{"compound": "KPrF4", "space_group": "Pnma", "method": "r2SCAN", "hole mass (along b) [m_e]": 16, "hole mass (along a) [m_e]": 23, "hole mass (along c) [m_e]": 25}
{"compound": "Ni2Ge", "space_group": "Pmmn", "method": "r2SCAN", "permittivity at 633 nm (ε1)": -6.1, "permittivity at 633 nm (ε2)": 21}